Calculated properties

- C5H4N2O3S2 in P-1: HSE06+D3(BJ) computed energy band gap 3.23 eV
- HfTiPtS6 in Cm: HSE06 computed energy band gap 1.51 eV
- Ag2GeTeS2 in Imm2: HSE06 computed energy band gap 0.97 eV
- CaAu2Se2 in P-3m1: PBEsol computed energy band gap 0.00 eV
- LaHfNi2 in Amm2: HSE06 computed energy band gap 0.00 eV
- GeAs2Te4 in R-3m, -1% uniaxial strain along [11-20]: GW (G0W0@r²SCAN) (remark: doubtful) computed energy band gap 0.21 eV
- ZnInGeAs3 in Cm: GW (G0W0@HSE06) computed energy band gap 0.42 eV
- SrPd2As2 in I4/mmm: HSE06 computed energy band gap 0.00 eV [observed: SrPd2As2 (ThCr2Si2 type, collapsed tetragonal, I4/mmm): band gap 0 eV (a metal, no gap)]
- Ca3Pu2TaN6 in C2/m: HSE06 computed energy band gap 0.24 eV
- LaAsO4 in I41/a: HSE06 computed energy band gap 6.28 eV
- Cu3Au-type TiIr3, -1% isotropic strain within the (001) plane: HSE06 computed energy band gap 0.00 eV
- NiCu2Mn2O6 in R3: r2SCAN computed energy band gap 0.59 eV
- BaSnVF6 in P1: r²SCAN+U computed energy band gap 2.15 eV
- Ag8In7CmTe12Se4 in P1: HSE06 computed energy band gap 1.11 eV
- Cs2IrTe3O12 in C2/m: HSE06 computed energy band gap 1.29 eV
- rubidium pentafluoroantimonate(III) in Cmcm: evGW@r²SCAN computed energy band gap 8.58 eV